We ran PBEsol on tetragonal SnIn₄Sc₅ (space group P4/mmm) and found that its volume of the conventional unit cell (Z = 1) is 216.7 Å³ and its volume per atom is 21.67 Å³.